First-principles data

Formula	Symmetry	Case	Theory	e-ph coupling constant	300 K electron mean free path [nm]	measured
bcc sodium	-	+1% biaxial strain in the (110) plane	r2SCAN	0.167	46.48	unstrained Na (Im-3m): electron–phonon coupling constant 0.16 (recommended thermodynamic lambda)
rock-salt YS	Fm-3m	-	r2SCAN	0.744	4.009	-